First-principles data

| crystal | system | method | ε_zz (z normal to the (110) plane) [%] |
|---|---|---|---|
| face-centered tetragonal In | (110) plane strained biaxially by +1% | DFT (PBEsol) | -2.265 |